First-principles data

- Co6Si2B (P-62m), (10-10) surface: DFT (r2SCAN) E_surf 2.16 J/m^2
- Fr4CmO4 (C2/m): r2SCAN+rVV10 electron effective mass m* 8.80 m₀
- lithium thallium rhodium oxide Li2TlRhO4 (P2/m): DFT (r2SCAN) avg. NN distance at the Tl site (6 neighbors) 2.275 angstrom
- cubic NbC: DFT (r2SCAN) phonon cutoff energy 81 meV
- titanium copper indium nitride Ti4CuInN2 (P-6m2): PET-OMat-S (machine-learned potential) lowest optical phonon frequency at Γ (imaginary shown as negative) 73.80 cm-1
- Rh-Ga compound RhGa4 (P-42_1c), (001) surface, film thickness 13.0 Å: hybrid DFT (HSE06) (remark: doubtful: it includes the strain energy of another functional's geometry) E_surf 1.12 J/m^2
- Y-Sc-Pt-In compound Y2ScPt2In3 (Amm2): DFT (r2SCAN) C44 34.5 GPa, C55 51.2 GPa, C66 53.9 GPa
- Sr-Au compound Sr3Au2 (P4/mbm): DFT (r2SCAN) N(EF) including spin-orbit coupling 0.73 per eV per atom